Computed values

Task: estimate the HSE result for Pb2CrWO6 (Fm-3m).
Answer: maximum local spin moment 2.663 μ_B

Q: What does HSE give for the neutral In vacancy in GdCu4In (F-43m) (24-atom cell) (remark: doubtful)?
A: The maximum local spin moment is 6.941 μ_B.

Q: What does HSE give for Cd3HgMn2Te6 (P3m1) (remark: not the ground state)?
A: The maximum local spin moment is 4.680 μ_B.